compound  symmetry  theory  remark  result
As2Li3Sm  P-3m1  r2SCAN meta-GGA  4f levels left out  energy above hull 0.0 meV/atom; density 4.92 g/cm³
LiNbO8P2  C2/m  r2SCAN meta-GGA  -  energy above hull 46 meV/atom; cohesive energy 5.68 eV/atom; density 2.39 g/cm³